Simulation summary

With RPBE, we obtain for the (001) face of W14Os3Ir15 (P21/m, monoclinic) (slab: large) an adsorption energy of N by RPBE of -1.14 eV, an adsorption energy of O by RPBE of -0.25 eV and an adsorption energy of N less that of O by RPBE of -0.90 eV.